compound; theory; remark; kAF (T = 300 K) [W/m-K]; thermal diffusivity at 300 K [mm²/s]
a-SiN:H (79 at.% Si, 11 at.% N and 10 at.% H, mass density 2.283 g cm⁻³); r2SCAN+rVV10; "a learned potential made the glass; this method failed its lab check; its conductivities tend to be low"; 0.704; 0.408
amorphous Si49C40H11 at 2.428 g/cm³; r2SCAN+rVV10; "a learned potential made the glass; this method failed its lab check; its conductivities tend to be low"; 1.02; 0.533
a-Zr–Al–Hf–O (20.1 at.% Zr, 11.6 at.% Al, 3.5 at.% Hf and 64.7 at.% O); r2SCAN+rVV10; "a learned potential made the glass; this method failed its lab check; its conductivities tend to be low"; 1.02; 0.406
a-Si–La–O (25.5 at.% Si, 9.4 at.% La and 65.1 at.% O); r2SCAN+rVV10; "a learned potential made the glass; this method failed its lab check; its conductivities tend to be low"; 0.679; 0.361
a-Zr2Al2O7; r2SCAN+rVV10; "a learned potential made the glass; this method failed its lab check; its conductivities tend to be low"; 1.12; 0.446
a-SiC:H (55 at.% Si, 35 at.% C and 10 at.% H, mass density 2.130 g cm⁻³); r2SCAN+rVV10; "a learned potential made the glass; this method failed its lab check; its conductivities tend to be low"; 0.705; 0.425
a-In–Sn–O (26.8 at.% In, 11 at.% Sn and 62.2 at.% O); r2SCAN+rVV10; "a learned potential made the glass; this method failed its lab check; its conductivities tend to be low"; 0.802; 0.324
a-Ti–Te–O (3.3 at.% Ti, 30 at.% Te and 66.7 at.% O); r2SCAN+rVV10; "a learned potential made the glass; this method failed its lab check; its conductivities tend to be low"; 0.514; 0.251
a-C:H (82 at.% C and 18 at.% H, mass density 2.378 g cm⁻³); r2SCAN+rVV10; "a learned potential made the glass; this method failed its lab check; its conductivities tend to be low"; 1.63; 0.872
a-Ti–Nb–O (17.4 at.% Ti, 13.7 at.% Nb and 68.9 at.% O); r2SCAN+rVV10; "a learned potential made the glass; this method failed its lab check; its conductivities tend to be low"; 0.933; 0.394
a-SnGeSe (atomic ratio Sn:Ge:Se = 15:12:73); r2SCAN+rVV10; "a learned potential made the glass; this method failed its lab check; its conductivities tend to be low"; 0.139; 0.108